Computed values

## In₂LiSbTe₂ [I4̄m2, tetragonal], under biaxial strain of -0.75% in the (110) plane
PET-OMAD-S (machine-learned potential) results
lowest optical phonon frequency at Γ (imaginary shown as negative): 36.82 1/cm

## TiRhPdAg [Pmmm]
DFT-PBEsol results
lowest optical phonon frequency at Γ (imaginary shown as negative): 99.92 1/cm

## AlCuNi [Cmcm, orthorhombic], under biaxial strain of +2.4% in the (010) plane
DFT (LDA) results
lowest optical phonon frequency at Γ (imaginary shown as negative): 71.88 1/cm

## ordered Ba₀.₅Sr₀.₅F [R3̄m, rhombohedral]
DFT-HSE06 results
lowest optical phonon frequency at Γ (imaginary shown as negative): 73.43 1/cm